r2SCAN+rVV10 predicts that C2H3KN4O4 (space group P21/c) has a mean Bader charge on potassium atoms of 0.89 e, a mean Bader charge on carbon atoms of 1.12 e, a mean Bader charge on oxygen atoms of -0.56 e, a mean Bader charge on nitrogen atoms of -0.55 e and a mean Bader charge on hydrogen atoms of 0.44 e.
r²SCAN predicts that tetragonal SrY4Al5 (space group #123) has a mean Bader charge on strontium atoms of 1.20 e, a mean Bader charge on yttrium atoms of 1.36 e and a mean Bader charge on aluminum atoms of -1.32 e.
r²SCAN predicts that Zn4Ga2Al (space group R-3m) has a mean Bader charge on zinc atoms of -0.08 e, a mean Bader charge on gallium atoms of -0.02 e and a mean Bader charge on aluminum atoms of 0.37 e.
r2SCAN+rVV10 predicts that trigonal KGaZrBr6 (space group #163) has a mean Bader charge on potassium atoms of 0.86 e, a mean Bader charge on gallium atoms of 0.72 e, a mean Bader charge on zirconium atoms of 2.26 e and a mean Bader charge on bromine atoms of -0.64 e.
r²SCAN predicts that AlTa3N4 (space group Pm-3m) has a mean Bader charge on aluminum atoms of 2.43 e, a mean Bader charge on tantalum atoms of 1.99 e and a mean Bader charge on nitrogen atoms of -2.10 e.
r2SCAN+rVV10 gives C10H13NO3 (space group P-1) a mean Bader charge on carbon atoms of 0.39 e, a mean Bader charge on hydrogen atoms of 0.08 e, a mean Bader charge on oxygen atoms of -1.19 e and a mean Bader charge on nitrogen atoms of -1.34 e.
r²SCAN predicts that orthorhombic Sr2NiAs3 (space group #69) has a mean Bader charge on strontium atoms of 1.43 e, a mean Bader charge on nickel atoms of -0.29 e and a mean Bader charge on arsenic atoms of -0.86 e.
r²SCAN predicts that rhombohedral La2Pd6Si (space group #166) has a mean Bader charge on lanthanum atoms of 1.59 e, a mean Bader charge on palladium atoms of -0.63 e and a mean Bader charge on silicon atoms of 0.62 e.
r²SCAN gives tetragonal Hf2ZrTiN (space group #123) a mean Bader charge on hafnium atoms of 0.53 e, a mean Bader charge on zirconium atoms of 0.83 e, a mean Bader charge on titanium atoms of 0.23 e and a mean Bader charge on nitrogen atoms of -2.12 e.
r2SCAN+rVV10 predicts that orthorhombic Cs2OSeCl4 (space group #63) has a mean Bader charge on cesium atoms of 0.88 e, a mean Bader charge on oxygen atoms of -1.01 e, a mean Bader charge on selenium atoms of 1.64 e and a mean Bader charge on chlorine atoms of -0.60 e.
r2SCAN+rVV10 predicts that orthorhombic K6ZnP5 (space group #59) has a mean Bader charge on potassium atoms of 0.75 e, a mean Bader charge on zinc atoms of 0.31 e and a mean Bader charge on phosphorus atoms of -0.96 e.
r²SCAN predicts that K2RuCl2F4 (space group C2/m) has a mean Bader charge on potassium atoms of 0.90 e, a mean Bader charge on ruthenium atoms of 1.97 e, a mean Bader charge on chlorine atoms of -0.56 e and a mean Bader charge on fluorine atoms of -0.66 e.
r²SCAN predicts that Ti10ZnSb5 (space group I422) has a mean Bader charge on titanium atoms of 0.96 e, a mean Bader charge on zinc atoms of -1.18 e and a mean Bader charge on antimony atoms of -1.68 e.
r²SCAN gives rhombohedral AgAlSe2 (space group #166) a mean Bader charge on silver atoms of 0.28 e, a mean Bader charge on aluminum atoms of 2.25 e and a mean Bader charge on selenium atoms of -1.26 e.
r2SCAN+U gives tetragonal RaSrCu2O4 (space group #123) a mean Bader charge on radium atoms of 1.56 e, a mean Bader charge on strontium atoms of 1.58 e, a mean Bader charge on copper atoms of 0.99 e and a mean Bader charge on oxygen atoms of -1.28 e.
r2SCAN+U predicts that triclinic ZnCoO(PO4) (space group #2) has a mean Bader charge on zinc atoms of 1.42 e, a mean Bader charge on cobalt atoms of 1.73 e, a mean Bader charge on phosphorus atoms of 3.87 e and a mean Bader charge on oxygen atoms of -1.40 e.
r²SCAN gives trigonal TlInGeF6 (space group #156) a mean Bader charge on thallium atoms of 0.91 e, a mean Bader charge on indium atoms of 0.97 e, a mean Bader charge on germanium atoms of 2.78 e and a mean Bader charge on fluorine atoms of -0.78 e.
r²SCAN predicts that tetragonal Mg5Pd4Al (space group #123) has a mean Bader charge on magnesium atoms of 1.58 e, a mean Bader charge on palladium atoms of -1.69 e and a mean Bader charge on aluminum atoms of -1.11 e.
r²SCAN predicts that monoclinic BaCa2Ge2 (space group #11) has a mean Bader charge on barium atoms of 1.18 e, a mean Bader charge on calcium atoms of 1.30 e and a mean Bader charge on germanium atoms of -1.89 e.
r2SCAN+rVV10 gives monoclinic Ca2ScZrBi4 (space group #10) a mean Bader charge on calcium atoms of 1.38 e, a mean Bader charge on scandium atoms of 1.54 e, a mean Bader charge on zirconium atoms of 1.55 e and a mean Bader charge on bismuth atoms of -1.46 e.
r2SCAN+rVV10 predicts that rhombohedral K2TlRhBr6 (space group #148) has a mean Bader charge on potassium atoms of 0.87 e, a mean Bader charge on thallium atoms of 0.69 e, a mean Bader charge on rhodium atoms of 0.73 e and a mean Bader charge on bromine atoms of -0.53 e.
r²SCAN predicts that tetragonal Sc3Ge2 (space group #127) has a mean Bader charge on scandium atoms of 1.27 e and a mean Bader charge on germanium atoms of -1.91 e.
r²SCAN predicts that monoclinic PbSn(PO4)2 (space group #14) has a mean Bader charge on lead atoms of 1.56 e, a mean Bader charge on tin atoms of 2.74 e, a mean Bader charge on phosphorus atoms of 3.89 e and a mean Bader charge on oxygen atoms of -1.51 e.
r²SCAN predicts that monoclinic RbLiBi2Mo4O16 (space group #15) has a mean Bader charge on rubidium atoms of 0.91 e, a mean Bader charge on lithium atoms of 0.92 e, a mean Bader charge on bismuth atoms of 2.13 e, a mean Bader charge on molybdenum atoms of 2.74 e and a mean Bader charge on oxygen atoms of -1.07 e.
r²SCAN predicts that hexagonal FeNi6Pd (space group #187) has a mean Bader charge on iron atoms of 0.52 e, a mean Bader charge on nickel atoms of -0.03 e and a mean Bader charge on palladium atoms of -0.36 e.
r2SCAN+rVV10 gives C20H10F8N2 (space group P21) a mean Bader charge on carbon atoms of 0.29 e, a mean Bader charge on hydrogen atoms of 0.20 e, a mean Bader charge on nitrogen atoms of -1.21 e and a mean Bader charge on fluorine atoms of -0.67 e.
r2SCAN+rVV10 gives monoclinic K3TiCl7 (space group #8) a mean Bader charge on potassium atoms of 0.88 e, a mean Bader charge on titanium atoms of 2.12 e and a mean Bader charge on chlorine atoms of -0.68 e.
r²SCAN predicts that Li2Ba2TeO6 (space group R-3m) has a mean Bader charge on lithium atoms of 0.88 e, a mean Bader charge on barium atoms of 1.59 e, a mean Bader charge on tellurium atoms of 3.43 e and a mean Bader charge on oxygen atoms of -1.40 e.
r2SCAN+rVV10 predicts that Tl2GaCl3 (space group Immm) has a mean Bader charge on thallium atoms of 0.72 e, a mean Bader charge on gallium atoms of 0.74 e and a mean Bader charge on chlorine atoms of -0.73 e.
r2SCAN+rVV10 predicts that monoclinic C7H9NO (space group #14) has a mean Bader charge on carbon atoms of 0.11 e, a mean Bader charge on hydrogen atoms of 0.19 e, a mean Bader charge on oxygen atoms of -1.25 e and a mean Bader charge on nitrogen atoms of -1.24 e.
r²SCAN gives orthorhombic Mg3Ga2Al (space group #72) a mean Bader charge on magnesium atoms of 1.49 e, a mean Bader charge on gallium atoms of -2.46 e and a mean Bader charge on aluminum atoms of 0.43 e.
r2SCAN+rVV10 predicts that cubic Ca4P2Te (space group #227) has a mean Bader charge on calcium atoms of 1.45 e, a mean Bader charge on phosphorus atoms of -2.13 e and a mean Bader charge on tellurium atoms of -1.53 e.